Calculated properties

| compound | space group | functional | remark | result | experiment |
|---|---|---|---|---|---|
| Ge3As2P | C2/m | r2SCAN+rVV10 | - | lattice thermal conductivity along a at 300 K by the Boltzmann equation in r2SCAN 5.94 W/(m K); lattice thermal conductivity along b at 300 K by the Boltzmann equation in r2SCAN 33.90 W/(m K); lattice thermal conductivity along c at 300 K by the Boltzmann equation in r2SCAN 7.94 W/(m K); free path beyond which half of the heat is carried at 300 K by the Boltzmann equation in r2SCAN 95.5 nm; share of the heat-carrying phonons' scattering that is by four-phonon collisions at 300 K by the Boltzmann equation in r2SCAN 6.3 %; lattice thermal conductivity in its best direction at 300 K by the Boltzmann equation in r2SCAN 33.90 W/(m K) | - |
| AgMg2AlTe4 | I-42m | r2SCAN | - | lattice thermal conductivity along a at 300 K by the Boltzmann equation in r2SCAN 2.85 W/(m K); lattice thermal conductivity along b at 300 K by the Boltzmann equation in r2SCAN 2.85 W/(m K); lattice thermal conductivity along c at 300 K by the Boltzmann equation in r2SCAN 2.90 W/(m K); free path beyond which half of the heat is carried at 300 K by the Boltzmann equation in r2SCAN 106.6 nm; mean lattice thermal conductivity with one isotope of each element at 300 K by the Boltzmann equation in r2SCAN 2.90 W/(m K); share of the heat-carrying phonons' scattering that is by four-phonon collisions at 300 K by the Boltzmann equation in r2SCAN 23.0 % | - |
| Y3AuO | Cmcm | r2SCAN+rVV10 | without scattering by electrons; metallic, and in good metals electrons carry most of the heat; the lattice part leaves out scattering by electrons, so may be too high | lattice thermal conductivity along a at 300 K by the Boltzmann equation in r2SCAN 3.39 W/(m K); lattice thermal conductivity along b at 300 K by the Boltzmann equation in r2SCAN 2.18 W/(m K); lattice thermal conductivity along c at 300 K by the Boltzmann equation in r2SCAN 2.24 W/(m K); mean lattice thermal conductivity with one isotope of each element at 300 K by the Boltzmann equation in r2SCAN 2.60 W/(m K); lattice thermal conductivity in its best direction at 300 K by the Boltzmann equation in r2SCAN 3.39 W/(m K) | - |
| Pt2SiS6 | C2/m | r2SCAN+rVV10 | - | lattice thermal conductivity along a at 300 K by the Boltzmann equation in r2SCAN 3.20 W/(m K); lattice thermal conductivity along b at 300 K by the Boltzmann equation in r2SCAN 63.77 W/(m K); lattice thermal conductivity along c at 300 K by the Boltzmann equation in r2SCAN 29.33 W/(m K); free path beyond which half of the heat is carried at 300 K by the Boltzmann equation in r2SCAN 127.8 nm; mean lattice thermal conductivity with one isotope of each element at 300 K by the Boltzmann equation in r2SCAN 36.79 W/(m K); share of the heat-carrying phonons' scattering that is by four-phonon collisions at 300 K by the Boltzmann equation in r2SCAN 3.7 % | - |
| BeSnP2 | I-42d | r2SCAN | - | lattice thermal conductivity along a at 300 K by the Boltzmann equation in r2SCAN 36.96 W/(m K); lattice thermal conductivity along b at 300 K by the Boltzmann equation in r2SCAN 36.96 W/(m K); lattice thermal conductivity along c at 300 K by the Boltzmann equation in r2SCAN 33.02 W/(m K); free path beyond which half of the heat is carried at 300 K by the Boltzmann equation in r2SCAN 431.6 nm; mean lattice thermal conductivity with one isotope of each element at 300 K by the Boltzmann equation in r2SCAN 42.16 W/(m K); share of the heat-carrying phonons' scattering that is by four-phonon collisions at 300 K by the Boltzmann equation in r2SCAN 7.0 % | - |
| Ca3Fe2Re2O12 | P1 | r2SCAN | without scattering by electrons or spins | lattice thermal conductivity along a at 300 K by the Boltzmann equation in r2SCAN 3.18 W/(m K); lattice thermal conductivity along b at 300 K by the Boltzmann equation in r2SCAN 2.99 W/(m K); lattice thermal conductivity along c at 300 K by the Boltzmann equation in r2SCAN 3.31 W/(m K); mean lattice thermal conductivity with one isotope of each element at 300 K by the Boltzmann equation in r2SCAN 3.17 W/(m K); lattice thermal conductivity in its best direction at 300 K by the Boltzmann equation in r2SCAN 3.34 W/(m K) | - |
| LiCaAlN2 | P2_1/c | r2SCAN | - | lattice thermal conductivity along a at 300 K by the Boltzmann equation in r2SCAN 9.27 W/(m K); lattice thermal conductivity along b at 300 K by the Boltzmann equation in r2SCAN 10.01 W/(m K); lattice thermal conductivity along c at 300 K by the Boltzmann equation in r2SCAN 10.47 W/(m K); free path beyond which half of the heat is carried at 300 K by the Boltzmann equation in r2SCAN 55.0 nm; mean lattice thermal conductivity with one isotope of each element at 300 K by the Boltzmann equation in r2SCAN 10.05 W/(m K); share of the heat-carrying phonons' scattering that is by four-phonon collisions at 300 K by the Boltzmann equation in r2SCAN 7.0 % | - |
| tetradymite-type Bi2TeSe2 | - | r2SCAN+rVV10 | - | lattice thermal conductivity along a at 300 K by the Boltzmann equation in r2SCAN 2.17 W/(m K); lattice thermal conductivity along b at 300 K by the Boltzmann equation in r2SCAN 2.17 W/(m K); lattice thermal conductivity along c at 300 K by the Boltzmann equation in r2SCAN 0.79 W/(m K); free path beyond which half of the heat is carried at 300 K by the Boltzmann equation in r2SCAN 23.2 nm; mean lattice thermal conductivity with one isotope of each element at 300 K by the Boltzmann equation in r2SCAN 1.72 W/(m K); share of the heat-carrying phonons' scattering that is by four-phonon collisions at 300 K by the Boltzmann equation in r2SCAN 7.4 % | thermal conductivity = 1.45 W/(m K) (total, n-type) |
| NaP2 | C2/m | r2SCAN | - | lattice thermal conductivity along a at 300 K by the Boltzmann equation in r2SCAN 1.40 W/(m K); lattice thermal conductivity along b at 300 K by the Boltzmann equation in r2SCAN 6.97 W/(m K); lattice thermal conductivity along c at 300 K by the Boltzmann equation in r2SCAN 1.61 W/(m K); free path beyond which half of the heat is carried at 300 K by the Boltzmann equation in r2SCAN 7.7 nm; mean lattice thermal conductivity with one isotope of each element at 300 K by the Boltzmann equation in r2SCAN 3.35 W/(m K); share of the heat-carrying phonons' scattering that is by four-phonon collisions at 300 K by the Boltzmann equation in r2SCAN 26.5 % | - |
| BaLaCuSe3 | Pnma | r2SCAN | - | lattice thermal conductivity along a at 300 K by the Boltzmann equation in r2SCAN 1.04 W/(m K); lattice thermal conductivity along b at 300 K by the Boltzmann equation in r2SCAN 1.78 W/(m K); lattice thermal conductivity along c at 300 K by the Boltzmann equation in r2SCAN 0.86 W/(m K); free path beyond which half of the heat is carried at 300 K by the Boltzmann equation in r2SCAN 17.5 nm; mean lattice thermal conductivity with one isotope of each element at 300 K by the Boltzmann equation in r2SCAN 1.23 W/(m K); share of the heat-carrying phonons' scattering that is by four-phonon collisions at 300 K by the Boltzmann equation in r2SCAN 8.8 % | - |